Simulation summary

## Mg3Al2N4 [P-3m1]
HSE06 results
computed VBM–CBM gap: 2.93 eV

## monoclinic CaH2At2 [C2/m]
r2SCAN+rVV10 shifted to the HSE06 gap results
n_∞: 1.92
high-frequency dielectric constant ε_∞: 3.70
refractive index at 589 nm: 1.99
optical birefringence (λ → ∞): 0.062
birefringence Δn at 589 nm: 0.074
Abbe number V_d: 19

## tetragonal zinc cobalt nitride Zn3CoN [P4/mmm]
LAK results
magnetization M: 0.20 μB/atom

## Tl2Zn(H2P2O7)2·2H2O [P-1]
r²SCAN results
electron Fröhlich coupling constant: 6.01
mean LO phonon frequency ω_LO: 38 meV

## rhombohedral bismuth manganese telluride Bi2MnTe4 [R-3m]
revTPSS results
formation enthalpy: -0.21 eV per atom

## orthorhombic intermetallic LaPdAl [Pbcm]
r²SCAN results
magnitude of e²qQ/h at the Pd site: 140 MHz
highest nuclear quadrupole resonance frequency of palladium: 40.0 MHz
EFG tensor eigenvalue V_zz for Al: -1.27 ×10²¹ V/m²
asymmetry parameter of the electric field gradient at Al: 0.81
magnitude of e²qQ/h at the Al site: 4.50 MHz
highest nuclear quadrupole resonance frequency of aluminum: 1.23 MHz

## monoclinic CuSeO4 [C2/c]
r2SCAN+U results
mean local plus induced spin moment per Cu atom: 1 Bohr magnetons

## tetragonal lanthanum scandium silicide LaScSi [I4/mmm]
BEEF-vdW results
atomic volume: 25.2 Å³/atom